Computed values

monoclinic Cl₃KRbTl (space group P2₁/m, #11); r²SCAN+rVV10 shifted to the HSE06 gap; index of refraction for b-polarized light (589 nm) 1.77; refractive index at 589 nm in a direction 24° from the a axis 1.78; refractive index at 589 nm at 10° to the c axis 1.80
monoclinic molybdenum diarsenide (space group C2/m, #12); DFT-r2SCAN; imaginary dielectric function ε2 (interband only) at 3 eV 20; imaginary dielectric function ε2 (interband only) at 5 eV 19
CsSrBr2Cl (space group P4/mbm); r²SCAN+rVV10; energy separation ΔE to the next valence band 0.00 eV
hexagonal AlFe₃Sc₂(101̄0) slab (space group P6₃/mmc, #194), 4.3 Å film; DFT-HSE06; workfunction 3.0 eV
orthorhombic AlFeLi₂O₄ (space group Pmn2₁, #31); DFT-PBEsol (remark: doubtful); directionally averaged hole effective mass (harmonic mean) 3.353 m_e
zircon-type cerium(IV) silicate, Nb on the Ce site (NbCe); r²SCAN with HSE06 band edges (remark: further charges may be stable); donor level (+/0) above Ev 2.48 eV; donor level (+/0) below Ec 0.70 eV
trigonal Cl₆MgMoRb (space group P312, #149); r²SCAN+U+rVV10; mh* (ab plane) 9.0 m_e; c-axis hole effective mass 9.1 m_e
tetragonal Al₄CuIr₃ (space group P4/mmm, #123); DFT (LDA); density of states within about 0.2 eV of the Fermi energy 0.332 states/eV per atom
trigonal Bi₂CeCu₃ (space group P3̄m1, #164); DFT-PBEsol; theoretical band gap Eg 0.0 eV
trigonal Co₂MnSc₂Sn (space group P3̄m1, #164); AM05; magnetic moment 0.7 μ_B/atom
monoclinic Ag₂IrLa₄Pt (space group P2/m, #10); DFT-r2SCAN; volume-normalized absorption cross section of a small nanosphere in water (400–700 nm) 24 μm²/μm³; volume-normalized absorption cross section of a small nanosphere in water (700–1350 nm) 4.6 μm²/μm³
rhombohedral C₂Hg₂Zr₃ (space group R3̄m, #166); DFT-r2SCAN; theoretical band gap Eg 0.0 eV